{"formula": "Cs2CrCl5", "sg": "P4/mmm, No. 123", "xc": "r²SCAN+U+rVV10", "average Cs Bader charge [e]": 0.88, "average Cr Bader charge [e]": 1.68, "average Cl Bader charge [e]": -0.69}